| crystal | space group | case | functional | thermopower at room temperature for a doping level of 1e+18 cm⁻³ [μV K⁻¹] | thermopower at room temperature for a doping level of 1e+19 cm⁻³ [μV K⁻¹] | thermopower at room temperature for a doping level of 1e+20 cm⁻³ [μV K⁻¹] | thermopower at room temperature for a doping level of 1e+21 cm⁻³ [μV K⁻¹] |
|---|---|---|---|---|---|---|---|
| ErAgSi | P-62m | electrons | hybrid DFT (HSE06) | -18 | -18 | -19 | -13 |